Calculations on Sc3RhO6 (R-3) with r²SCAN yield a square root of the per-axis mean-square displacement (MSD) of Sc at 0 K of 0.040 Å, a square root of the per-axis mean-square displacement (MSD) of Rh at 0 K of 0.030 Å and a square root of the per-axis mean-square displacement (MSD) of O at 0 K of 0.053 Å.